triclinic MgNb4O10 [P1]
functional: r²SCAN
enthalpy of formation: -2.85 eV per atom

1T-HfS2 [P-3m1], +3% uniaxial strain along [1-100]
functional: LDA
mean atomic volume: 21.1 Å³/atom

Cu0.25Ag0.75CrSe2 [R3m], disordered solid solution
functional: r²SCAN
mean atomic volume: 20.7 Å³/atom

(001) monoclinic Ti8ZnSb2 surface [C2/m], slab thickness = 12.7 Å
functional: PBEsol
electronic DOS in a window of about ±0.2 eV centered on the Fermi energy: 1.341 states/eV per atom

Ba2STe [R3m]
functional: revTPSS
mean atomic volume: 50.9 Å³/atom

monoclinic BaSrAs4 [Pm]
functional: r2SCAN+rVV10
interband ε_2 at 0.5 eV: 12
interband ε_2 at 0.75 eV: 7.6
interband ε_2 at 1 eV: 6.3
interband ε_2 at 1.25 eV: 6.7
interband ε_2 at 1.5 eV: 9.8
interband ε_2 at 2 eV: 8.5

triclinic C9H20ClO3PV [P-1]
functional: r2SCAN+rVV10
calculated energy band gap: 2.45 eV

tetragonal HoCr2Si2 [I4/mmm]
functional: r²SCAN
remark: 4f moments left out
d ln M/d ln V: 1.12
incompressibility K: 103 GPa